Crystal; Space group; Theory; Result
Rb2LiAgThO4; Cm; GGA-PBEsol; average volume per atom 17.3 Å³/atom
TlBS2; R-3c; r²SCAN+rVV10; "formation energy relative to the convex hull 25 meV per atom; E_coh per atom 4.23 eV/atom; crystallographic density D_x 4.84 g/cm³; formation energy per atom including spin-orbit coupling -0.493 eV/atom"
Sr2AlSi; Amm2; r²SCAN; "formation energy relative to the convex hull 20 meV per atom; E_coh per atom 3.39 eV/atom; crystallographic density D_x 3.13 g/cm³"
YAsSe; Pnma; r²SCAN; "√⟨u²⟩ per Cartesian component for Y at 298 K 0.078 Å; √⟨u²⟩ per Cartesian component for As at 298 K 0.084 Å; √⟨u²⟩ per Cartesian component for Se at 298 K 0.077 Å"